Calculated properties

LiMg3S2Br3 (P3m1) by r2SCAN+rVV10 -> density 3.26 g/cm³, energy above competing phases 59 meV/atom, cohesive energy 3.62 eV/atom
TaVRu$_{2}$ (#123) by GGA-PBE -> density 12.07 g/cm³, energy above competing phases 35 meV/atom, cohesive energy 7.00 eV/atom, states at Fermi level 1.45 per eV per atom
CoBO3 (P63/m) by r2SCAN+U -> density 4.33 g/cm³, energy above competing phases 127 meV/atom
MgSiSe$_{3}$ (#12) by r2SCAN+rVV10 -> density 3.87 g/cm³, energy above competing phases 64 meV/atom, cohesive energy 3.79 eV/atom
cesium cadmium chloride (#123) by r2SCAN+rVV10 -> density 4.10 g/cm³, energy above competing phases 79 meV/atom, cohesive energy 2.99 eV/atom [measured: CsCdCl3 (P63/mmc): density = 3.96 g/cm³ (single crystal, measured density)]
Mn$_{2}$OF$_{2}$ (#9) by r2SCAN+U -> density 4.31 g/cm³
Cu$_{3}$SiBS$_{5}$ (#1) by r2SCAN+rVV10 -> density 4.08 g/cm³, energy above competing phases 30 meV/atom, cohesive energy 4.39 eV/atom
Sr$_{2}$RuH$_{5}$ (#123) by r²SCAN -> density 4.33 g/cm³, energy above competing phases 97 meV/atom, cohesive energy 3.26 eV/atom, states at Fermi level 0.20 per eV per atom
potassium hexabromostannate (#14) by r2SCAN+rVV10 -> density 3.90 g/cm³, energy above competing phases -70 meV/atom, cohesive energy 2.94 eV/atom [measured: K2SnBr6 (phase not stated): density = 3.78 g/cm³]
GaSbO4 (P21/c) by r²SCAN -> density 6.54 g/cm³, energy above competing phases -100 meV/atom, cohesive energy 4.59 eV/atom [measured: GaSbO4 (tetragonal, P42/mnm): density = 6.57 g/cm³ (powder, from lattice parameters, X-ray density)]
MgV$_{2}$O$_{3}$ (#164) by r2SCAN+rVV10 -> density 5.04 g/cm³, cohesive energy 5.89 eV/atom
moissanite-6H (silicon carbide) by GGA-PBEsol -> density 3.216 g/cm³, mean distance to the nearest neighbour 1.886 Å, lattice constant a 3.081 Å, lattice constant c 15.12 Å, shortest distance from Si to another atom 1.885 Å [measured: density = 3.2 g/cm³ (α (6H)), a = 3.073, c = 15.08 Å (α, hexagonal)]